Computed values

[PBE] tetragonal As2BaPdZn [I4/mmm, tetragonal]: net magnetic moment = 0.00 μB per formula unit
[r²SCAN+rVV10] tetragonal Br4CuFe [P-42c, tetragonal]: net moment = 0.00 μB per formula unit
[HSE06] monoclinic BeCO3·H2O [Cc, monoclinic]: total spin moment = 0.00 μB/formula unit
[PBEsol] cubic CaLi [Pm-3m, cubic]: total spin moment per formula unit = 0.00 μB
[r2SCAN] CsLuInF7 [P4mm]: total magnetic moment per formula unit = 0.00 μB
[r2SCAN] monoclinic Cr4FeNaS8 [Cm, monoclinic]: magnetic moment = 7.0 μB per formula unit
[r²SCAN+rVV10] cubic BLa3Sn [Pm-3m, cubic]: magnetic moment per formula unit = 0.00 μB
[r2SCAN] AuTeO4 [P21/c]: magnetic moment = 0.00 μB per formula unit
[HSE12s] rhombohedral Hf2Se6V [R-3, rhombohedral] (remark: another spin order may be lower): net moment = 1.63 μB per formula unit
[PBE] tetragonal Fe3In2Lu12 [I4/mmm, tetragonal]: magnetic moment = 0.00 μB per formula unit
[r2SCAN] monoclinic N2O3Zr8 [C2/m, monoclinic]: magnetic moment = 0.00 μB per formula unit
[r2SCAN] trigonal Hf4N3Tl2 [P-3m1, trigonal]: magnetic moment per formula unit = 0.00 μB
[HSE06] orthorhombic MgTe2Zn [Pna21, orthorhombic]: magnetic moment per formula unit = 0.00 μB
[LDA] tetragonal Fe2NbV3 [P4/mmm, tetragonal] (remark: another spin order may be lower): net moment = 1.00 μB/formula unit
[r²SCAN+rVV10] hexagonal BaPtZn [P63/mmc, hexagonal]: net moment = 0.00 μB/formula unit
[r2SCAN] cubic GeO8Zr3 [P-43m, cubic]: total magnetic moment per formula unit = 0.00 μB
[r²SCAN+U] cubic Cu3F12LaLi4 [Im-3, cubic]: total spin moment = 2.0 μB/formula unit
[PBEsol] ZrNb6 [I4/mmm]: net moment = 0.00 μB/formula unit
[r2SCAN] orthorhombic CsTe3YZn [Cmcm, orthorhombic]: net magnetic moment = 0.00 μB/formula unit
[HISS] tetragonal AlFe6Ge [P4/mmm, tetragonal] (remark: doubtful: it relaxed to a cell whose proportions differ from the given one's by over 8%): magnetic moment = 17.92 μB/formula unit
[r²SCAN+rVV10] monoclinic B2F7K [Pc, monoclinic]: magnetic moment = 0.00 μB/formula unit
[r²SCAN+rVV10] monoclinic CrO9SU [P21/c, monoclinic]: net magnetic moment = 0.00 μB per formula unit
[r²SCAN+rVV10] hexagonal Cs2Nb3S6Tc3 [P-6, hexagonal]: net moment = 0.00 μB per formula unit
[r2SCAN] monoclinic Al2Mo3Si4 [C2, monoclinic]: net magnetic moment per formula unit = 0.00 μB
[mBEEF] rhombohedral CaCrF6 [R-3m, rhombohedral] (remark: another spin order may be lower): total magnetic moment = 2.0 μB/formula unit
[r2SCAN] monoclinic Co2CuNi [Cm, monoclinic] (remark: another spin order may be lower): net moment per formula unit = 4.23 μB
[r2SCAN] triclinic DyMo4Se8Tc2 [P-1, triclinic] (remark: 4f moments left out; the magnetic order is undecided): total magnetic moment = 0.42 μB per formula unit
[revPBE] CuFe [R-3m] (remark: another spin order may be lower): net moment = 2.31 μB per formula unit
[r²SCAN+rVV10] gamma-disodium tetrafluoroberyllate: total spin moment = 0.00 μB/formula unit
[r²SCAN+rVV10] monoclinic GeSe6Si2 [C2/c, monoclinic]: net moment per formula unit = 0.00 μB
[r²SCAN+rVV10] trigonal Tl3VO4 (thallium(I) orthovanadate) [P-3, trigonal]: net moment = 0.00 μB/formula unit
[r2SCAN] As2P2Te [P212121]: magnetic moment per formula unit = 0.00 μB